At the r2SCAN level, La6SnO12 [P-1] shows an elastic stiffness constant C45 of 7.4 GPa, an elastic stiffness constant C46 of 1.5 GPa and an elastic stiffness constant C56 of 10.3 GPa.
According to r2SCAN, recoil-free γ-ray resonance absorption by iridium-193 in FeCoIr4 [Cmc2_1] has an average isomer shift relative to Ir metal of 0.35 mm/s.
According to r2SCAN, IrPd5Zn6 [Cmmm] has an avg. Bader vol. (Ir) of 18.9 Å3, an avg. Bader vol. (Pd) of 16.4 Å3 and an avg. Bader vol. (Zn) of 10.8 Å3.
According to r²SCAN+rVV10, glassy Se-S-As-Te (31 at.% S, 19 at.% As and 13 at.% Te, balance Se) (remark: a learned potential made the glass) has a constant-volume specific heat (harmonic approximation, 500 K) of 0.347 J/(g K) and a constant-volume specific heat (harmonic approximation, 600 K) of 0.350 J/(g K).
At the r²SCAN+rVV10 level, BaBiP [Cmcm] shows a calculated electronic band gap Eg with SOC included of 0.00 eV.
According to MACE-MPA-0 (machine-learned potential), YLa2Ga3 [P4/mmm] has a lowest optical-branch frequency at the BZ center (negative for an imaginary mode) of 58.66 cm-1.
At the Boltzmann equation in r²SCAN+U, with Cd's mass set to 200.6 level, CdNiPtO4 [P4_122] (temperature: 300, grain: 50, mass of: Cd, mass: 200.6) (remark: without scattering by spins) shows a lattice thermal conductivity along the b axis at 300 K (BTE, r2SCAN+U) with the atomic mass of one element modified of 10.11 W/mK, a phonon thermal conductivity in the c direction at 300 K from the BTE with r2SCAN+U force constants and an artificial mass for one element of 12.14 W/mK and an orientation-averaged lattice thermal conductivity κ_lat with boundary scattering in 50 nm grains and a modified mass for one element (r²SCAN+U, BTE, T = 300 K) of 3.70 W/mK.
At the r2SCAN level, Ca3Au7Sn3 [P6_3/m] shows an Au 5d electron count per atom (filled states) of 9.8, a normalized first moment of the occupied Au 5d projected density of states about EF of -4.56 eV, a Sn 5s electron count per atom (filled states) of 1.7, a normalized first moment of the occupied Sn 5s projected density of states about EF of -7.32 eV, a Sn 5p electron count per atom (filled states) of 3.3 and a normalized first moment of the occupied Sn 5p projected density of states about EF of -2.98 eV.